orthorhombic yttrium oxybromide [Pmmn]; r²SCAN; volume of the unit cell (6 atoms) 148.1 Å³
monoclinic Ag4SeSi2Te5 [Cm]; PBEsol; volume of the unit cell (24 atoms) 682.9 Å³
monoclinic Cu11EuO16P3Si [Cm]; r²SCANh; volume of the unit cell 793.6 Å³; number of formula units Z 2; volume per atom 12.40 Å³
chalcopyrite copper aluminum ditelluride; HSE06+D3; volume of the unit cell (Z = 4) 420.6 Å³
In14NbTe14 [P-1]; r²SCAN+rVV10; volume of the unit cell (Z = 1) 993.0 Å³
Ta3Nb3C4 [P3m1]; PET-OMAD-S (machine-learned potential); volume of the unit cell 131.1 Å³; number of atoms in the cell 10; volume per atom 13.11 Å³
KAlS2 [C2/c]; r²SCAN+rVV10; volume of the unit cell 413.8 Å³; number of atoms in the cell 16
hexagonal GeSi [P6_3mc]; MACE-MPA-0 (machine-learned potential); volume of the unit cell 261.2 Å³; number of formula units Z 6; volume per atom 21.77 Å³
hexagonal Rh3Ta [P6_3/mmc]; LDA; volume of the unit cell 111.7 Å³; number of formula units Z 2; volume per atom 13.96 Å³
Be3BrF5 [C2]; r²SCAN; volume of the unit cell (Z = 2) 276.1 Å³
orthorhombic LiZr3 [Pmmn]; SevenNet-l3i5 (machine-learned potential); volume of the unit cell (8 atoms) 170.0 Å³
bcc iron [Im-3m]; MEAM (force field); volume of the unit cell 23.48 Å³; number of atoms in the cell 2
La2NiSi3 [P-62m]; PET-OMat-S (machine-learned potential); volume of the unit cell (18 atoms) 372.0 Å³
Na2LiInBr4Cl2 [P1]; PET-MAD-S 1.6 (machine-learned potential); volume of the unit cell 279.0 Å³; number of atoms in the cell 10
NaFeAs [P4/nmm]; r²SCAN (remark: doubtful); volume of the unit cell (Z = 2) 103.9 Å³
In5GaAs4Sb2 [C222]; HSE06; volume of the unit cell 707.6 Å³; number of atoms in the cell 24; volume per atom 29.48 Å³
orthorhombic AlAs3Ga2 [Imm2]; GFN1-xTB (tight binding); volume of the unit cell (12 atoms) 278.2 Å³; volume per atom 23.19 Å³
trigonal HfI6Ru [P-31m]; HSE06+D3; volume of the unit cell (Z = 1) 303.2 Å³
ScGe3 [Cmcm]; MACE-MPA-0 (machine-learned potential); volume of the unit cell 300.8 Å³; number of atoms in the cell 16
tetragonal Ni2Si2Ti [I4/mmm]; r²SCAN; volume of the unit cell 127.3 Å³; number of atoms in the cell 10
monoclinic CdIn4Sb4Se [Cm]; r²SCAN+rVV10; volume of the unit cell (20 atoms) 668.6 Å³
NbVPt8 [Cmmm]; r²SCAN; volume of the unit cell (20 atoms) 304.7 Å³
tetragonal Al2BaGa2 [I4/mmm]; rev-vdW-DF2; volume of the unit cell 229.3 Å³; number of atoms in the cell 10
rhombohedral MgMnRu2 [R-3m]; HSEsol (remark: doubtful); volume of the unit cell (hexagonal axes, Z = 3) 166.9 Å³
trigonal AlEuGe2In [P3m1]; PET-OMat-S (machine-learned potential); volume of the unit cell (Z = 1) 121.8 Å³
RhCdBi [F-43m]; r²SCAN+rVV10; volume of the unit cell 265.4 Å³; number of atoms in the cell 12
trigonal N3Sc2Y [P-3m1]; PET-MAD-S 1.6 (machine-learned potential); volume of the unit cell 74.35 Å³; number of formula units Z 1
monoclinic Ba2Cu3NaS5 [C2/m]; B3LYP; volume of the unit cell 1002 Å³; number of formula units Z 4
tetragonal Al2AuZr [P4/mmm]; PET-OMAD-S (machine-learned potential); volume of the unit cell (4 atoms) 68.51 Å³
trigonal Cd3SeTe2 [P3m1]; LDA; volume of the unit cell (6 atoms) 183.9 Å³
hexagonal CuMgY [P-62m]; r²SCAN; volume of the unit cell 191.7 Å³; number of atoms in the cell 9
Ca3Fe3O8 [P2/m]; r²SCAN+U; volume of the unit cell 160.9 Å³; number of formula units Z 1; volume per atom 11.49 Å³